{"compound": "tetragonal AgIn2PSe2", "space_group": "#119", "system": "holes", "method": "HSE06+SOC", "maximum S²σ/τ at room temperature [×10¹⁰ W/(m K² s)]": 9.7, "maximum S²σ/τ at 600 K [×10¹⁰ W/(m K² s)]": 33, "maximum S²σ/τ at 900 K [×10¹⁰ W/(m K² s)]": 56}
{"compound": "tetragonal Ti5MnRu4", "space_group": "#123", "method": "r²SCAN", "intensity reflection coefficient at 450 nm [%]": 61, "intensity reflection coefficient at 550 nm [%]": 58, "intensity reflection coefficient at 633 nm [%]": 57, "intensity reflection coefficient at 650 nm [%]": 56}